Calculated properties

When BeNa2SiSe4 in I-4 is calculated with DFT (PBEsol), the mean electronic relative permittivity is 5.460, the long-wavelength refractive index (mean over directions) is 2.337 and the birefringence (extraordinary less ordinary index) is -0.026.
When the (110) surface plane of orthorhombic MnFe₃Al₂ in Cmmm (top layer Al, then Fe and Al) is calculated with r2SCAN meta-GGA, the work function is 4.0 eV.
When cubic iron trifluoride in Pm-3m is calculated with r²SCAN+U, the Neel temperature is 465 K, the mean field temperature is 657 K, the Curie Weiss temperature is -718 K, the magnon bandwidth is 68 meV and the fastest magnon speed is 23 km/s. In the lab, FeF3 (R-3c) shows a Néel temperature of 365 K (weak ferromagnet) and a Curie-Weiss temperature of -610 K (crystalline).
When the (11-20) surface plane of hexagonal CaLaPd₄Ga₂ in P-6m2 (film thickness 8.7 Å) is calculated with WC, the work function is 3.3 eV.